First-principles data

According to r2SCAN, SrCa3N2Br2 (Pm) has a formation enthalpy of -1.6 eV per atom.
According to r2SCAN with HSE06 band edges, a zinc-site vacancy in cubic Zn8Se7S (F-43m, cubic) (site 16e at 0.62 0.62 0.62, in the growth that favours it most) has a formation energy with the Fermi level at midgap of 1.01 eV.